Calculated properties

Li2AuSn2 in #141, (0 0 1) facet, outermost layer half a plane of Au, subsurface LiSn / r²SCAN / surface relaxation Δz of the outer Au atoms (relative to the slab center, outward positive): -0.67 Å
SrBi2Se4 in #166, (0001) facet, outermost layer Se, subsurface Bi / r²SCAN+rVV10 / surface relaxation Δz of the outer Se atoms (relative to the slab center, outward positive): 0.00 Å
CeOs2B2 in #70, (0 0 1) facet, outermost layer Os, subsurface CeB2 / r²SCAN / surface relaxation Δz of the outer Os atoms (relative to the slab center, outward positive): -0.23 Å
MoSi2-type Ti2Zn, (1 0 1) facet, outermost layer Ti, subsurface Zn / r²SCAN / surface relaxation Δz of the outer Ti atoms (relative to the slab center, outward positive): -0.21 Å
CHKN2 in P212121, (001) surface, ending in H (out of CNH) over N, KC, N, K, N, CN (out of CNH) and H / r²SCAN+rVV10 / surface relaxation Δz of the outer H atoms (relative to the slab center, outward positive): -1.63 Å
K4Na2Si6O15 in #15, (1 0 -1) facet, outermost layer Na, subsurface O / r²SCAN / surface relaxation Δz of the outer Na atoms (relative to the slab center, outward positive): -1.06 Å
MnCo2Ga3 in #123, (0 0 1) facet, outermost layer half a plane of Mn, subsurface Ga / r²SCAN / surface relaxation Δz of the outer Mn atoms (relative to the slab center, outward positive): -0.18 Å
LaIrSiN in #129, (1 0 1) facet, outermost layer La, subsurface Ir / r²SCAN / surface relaxation Δz of the outer La atoms (relative to the slab center, outward positive): -0.34 Å
Y5S7 in #12, (1 0 1) facet, outermost layer S, subsurface S, S and Y / r²SCAN / surface relaxation Δz of the outer S atoms (relative to the slab center, outward positive): -0.25 Å
Ba5Ir2O10 in C2221, (010) surface, ending in Ba (out of Ba3Ir2) over O, 4 O, Ba2Ir2 (out of Ba3Ir2) and 2 O / r²SCAN / surface relaxation Δz of the outer Ba atoms (relative to the slab center, outward positive): -0.33 Å
Cs4MnAs2S8 in #2, (0 1 0) facet, outermost layer Cs, subsurface 2 S / r²SCAN+rVV10 / surface relaxation Δz of the outer Cs atoms (relative to the slab center, outward positive): -0.17 Å
CrB4 in #71, (0 0 1) facet, outermost layer 2 B, subsurface Cr / r²SCAN / surface relaxation Δz of the outer B atoms (relative to the slab center, outward positive): -0.05 Å
Zr6Zn5Ga in #71, (0 1 1) facet, outermost layer half a plane of Zn, subsurface Zr, Zn, Zr, Zn, Zr and Ga / r²SCAN / surface relaxation Δz of the outer Zn atoms (relative to the slab center, outward positive): -0.06 Å
USbTe in P4/nmm, (100) surface, ending in half a plane of USbTe over USbTe / r²SCAN+rVV10 / surface relaxation Δz of the outer Sb atoms (relative to the slab center, outward positive): 0.06 Å / surface relaxation Δz of the outer U atoms (relative to the slab center, outward positive): -0.27 Å / surface relaxation Δz of the outer Te atoms (relative to the slab center, outward positive): 0.04 Å
Y2Zn3Ge in Fmmm, (111) surface, ending in ZnGe over 2 Y / r²SCAN / surface relaxation Δz of the outer Zn atoms (relative to the slab center, outward positive): -0.27 Å / surface relaxation Δz of the outer Ge atoms (relative to the slab center, outward positive): -0.15 Å
rhombohedral perovskite LaGaO3, (10-11) facet, outermost layer half a plane of LaO, subsurface O / r²SCAN / surface relaxation Δz of the outer La atoms (relative to the slab center, outward positive): -0.01 Å / surface relaxation Δz of the outer O atoms (relative to the slab center, outward positive): -0.27 Å
InMo6S8 in R-3, (01-12) surface, ending in S over half a plane of S and Mo / r²SCAN / surface relaxation Δz of the outer S atoms (relative to the slab center, outward positive): 0.12 Å
CaSn in #63, (0 0 1) facet, outermost layer half a plane of CaSn, subsurface CaSn / r²SCAN / surface relaxation Δz of the outer Ca atoms (relative to the slab center, outward positive): -0.07 Å / surface relaxation Δz of the outer Sn atoms (relative to the slab center, outward positive): 0.10 Å
Fe3Al2B2 in #10, (1 0 0) facet, outermost layer Al, subsurface Fe and FeAlB / r²SCAN / surface relaxation Δz of the outer Al atoms (relative to the slab center, outward positive): -0.11 Å
SrCa(O2)2 in #5, (1 0 -2) facet, outermost layer O, subsurface O and SrCa / r²SCAN / surface relaxation Δz of the outer O atoms (relative to the slab center, outward positive): -0.15 Å
ceria (CeO2) in #225, (1 1 0) facet, outermost layer half a plane of CeO2, subsurface CeO2 / r²SCAN / surface relaxation Δz of the outer O atoms (relative to the slab center, outward positive): -0.10 Å / surface relaxation Δz of the outer Ce atoms (relative to the slab center, outward positive): -0.24 Å
Zr10Si7 in #162, (10-10) facet, outermost layer 2 Si, subsurface 2 Zr / r²SCAN / surface relaxation Δz of the outer Si atoms (relative to the slab center, outward positive): -0.06 Å
C16H12MnN2O4 in #2, (0 1 0) facet, outermost layer half a plane of H, subsurface half a plane of H and C / r²SCAN+rVV10 / surface relaxation Δz of the outer H atoms (relative to the slab center, outward positive): 0.02 Å
MoMnAs2 in #31, (0 1 0) facet, outermost layer As, subsurface MoMn / r²SCAN / surface relaxation Δz of the outer As atoms (relative to the slab center, outward positive): -0.03 Å